Computed values

When Ti2CS MAX phase is calculated with DFT (r2SCAN), the magnetic moment is 0.00 μB/formula unit. We ran DFT-PBEsol on GdSc2ZnN [P4/mmm, no. 123] (remark: another spin order may be lower) and found that its total spin moment is 7.44 μB per formula unit. When Cs5Pb2F9 [R32] is calculated with DFT (r2SCAN), the net magnetisation per formula unit is 0.00 μ_B. We ran r2SCAN+rVV10 on Sr8Fe2As2Se7 [C2/m, no. 12] and found that its magnetic moment is 0.00 μB/formula unit.